{"formula": "CsRbNb2Cl6", "sg": "Fm-3m", "xc": "r2SCAN+rVV10", "total magnetic moment [μB/formula unit]": 0.00}
{"formula": "FeRhO2(SO4)", "sg": "P2/c, no. 13", "xc": "r2SCAN+U+rVV10", "total magnetic moment [μB/formula unit]": 0.00}